Simulation summary

Ba₂LaRh (space group P4/nmm) by r²SCAN => second-order elastic constant C11 40.7 GPa, second-order elastic constant C12 12.9 GPa, second-order elastic constant C13 7.7 GPa, second-order elastic constant C33 29.1 GPa, second-order elastic constant C44 7.9 GPa, second-order elastic constant C66 8.7 GPa
AgGa₄InTe₈ (space group C2) by r²SCAN+rVV10 => second-order elastic constant C46 0.2 GPa
AuPd₂Pt₄ (space group C2/m) by r²SCAN => second-order elastic constant C46 3.8 GPa
B3 MgTe by r²SCAN+rVV10 and r²SCAN => second-order elastic constant C11 49.0 GPa, second-order elastic constant C12 33.5 GPa, second-order elastic constant C44 18.9 GPa
CsFHO₃P (space group P-1) by r²SCAN => second-order elastic constant C11 23.8 GPa, second-order elastic constant C12 17.9 GPa, second-order elastic constant C13 9.2 GPa, second-order elastic constant C22 34.7 GPa, second-order elastic constant C23 13.9 GPa, second-order elastic constant C33 25.3 GPa
CrMn₅O₂₄P₆ (space group P1) by r²SCAN+U => second-order elastic constant C45 1.4 GPa, second-order elastic constant C46 15.0 GPa, second-order elastic constant C56 -10.0 GPa
Ba₄InO₈Ta (space group Cmmm) by r²SCAN => second-order elastic constant C11 186 GPa, second-order elastic constant C12 75.5 GPa, second-order elastic constant C13 65.5 GPa, second-order elastic constant C22 191 GPa, second-order elastic constant C23 76.3 GPa, second-order elastic constant C33 186 GPa
Y4Ni2InSi4 (space group C2/m) by r²SCAN => second-order elastic constant C46 8.1 GPa
FeSe₄Ta₂ (space group C2/m) by r²SCAN => second-order elastic constant C44 72.1 GPa, second-order elastic constant C55 42.5 GPa, second-order elastic constant C66 28.9 GPa, second-order elastic constant C15 -11.7 GPa, second-order elastic constant C25 12.7 GPa, second-order elastic constant C35 -4.2 GPa
Fe₃Ir₂Pt (space group P4/mmm) by r²SCAN => second-order elastic constant C11 410 GPa, second-order elastic constant C12 82.3 GPa, second-order elastic constant C13 206 GPa, second-order elastic constant C33 326 GPa, second-order elastic constant C44 150 GPa, second-order elastic constant C66 88.4 GPa
AlIrNiO₆ (space group P-31c) by r²SCAN+U => second-order elastic constant C11 339 GPa, second-order elastic constant C12 131 GPa, second-order elastic constant C13 89.6 GPa, second-order elastic constant C33 204 GPa, second-order elastic constant C44 84.5 GPa, second-order elastic constant C15 -10.9 GPa
Ag₇Pd₃ (space group C2/m) by r²SCAN => second-order elastic constant C44 57.8 GPa, second-order elastic constant C55 25.8 GPa, second-order elastic constant C66 50.3 GPa, second-order elastic constant C15 14.0 GPa, second-order elastic constant C25 4.0 GPa, second-order elastic constant C35 -15.7 GPa
AlV₅ (space group Cmmm) by r²SCAN => second-order elastic constant C11 254 GPa, second-order elastic constant C12 72.6 GPa, second-order elastic constant C13 119 GPa, second-order elastic constant C22 235 GPa, second-order elastic constant C23 102 GPa, second-order elastic constant C33 231 GPa
CuGe₄IrLa₂ (space group Amm2) by r²SCAN => second-order elastic constant C44 55.4 GPa, second-order elastic constant C55 55.5 GPa, second-order elastic constant C66 46.0 GPa
AgMgZr₂ (space group P4mm) by r²SCAN => second-order elastic constant C11 130 GPa, second-order elastic constant C12 30.7 GPa, second-order elastic constant C13 68.6 GPa, second-order elastic constant C33 109 GPa, second-order elastic constant C44 59.1 GPa, second-order elastic constant C66 24.6 GPa
Zn2TeF8 (space group C2/m) by r²SCAN => second-order elastic constant C46 3.9 GPa